First-principles data

formula & space group & theory & remark & result \\
\hline
Si$_{7}$Sn$_{5}$ & Cm, No. 8 & HSE06 & - & cell volume V 656.5 Å³; number of formula units Z 2 \\
CdZnGe2As4 & I-4 & PET-OMat-S (machine-learned potential) & - & cell volume V (16 atoms) 399.3 Å³ \\
Ni5Al3 & Cmmm & SG4 & - & cell volume V 181.4 Å³; number of formula units Z 2 \\
Mn3Co7 & P4/mmm & GGA-PBEsol & not the ground state; doubtful & cell volume V 101.9 Å³; number of atoms in the cell 10 \\
Rb4GaI5 & I4 & r²SCAN & - & cell volume V 964.4 Å³; number of formula units Z 2; volume per atom 48.22 Å³ \\
cesium monosilicide & I4$_{1}$/acd, No. 142 & r²SCAN+rVV10 & - & cell volume V 2338 Å³; number of formula units Z 32 \\
thiospinel Cr$_{4}$CuFeS$_{8}$ & - & GGA-PBE & - & cell volume V (56 atoms) 963.5 Å³; volume per atom 17.21 Å³ \\
Ga$_{5}$Ge$_{3}$KSe$_{4}$Si$_{12}$ & P$\bar{3}$m1, No. 164 & r²SCAN+rVV10 & - & cell volume V 1160 Å³; number of formula units Z 2 \\
NbPt$_{4}$ & I4/m, No. 87 & HSE06 & - & cell volume V 154.5 Å³; number of atoms in the cell 10 \\
TbTiP & P4/nmm & r²SCAN & - & cell volume V 114.1 Å³; number of formula units Z 2 \\
Rh$_{2}$Ru & Immm, No. 71 & r²SCAN & - & cell volume V 81.77 Å³; number of formula units Z 2 \\
CsNaSb$_{2}$Sn$_{2}$ & P$\bar{3}$m1, No. 164 & WC & - & cell volume V 208.5 Å³; number of formula units Z 1 \\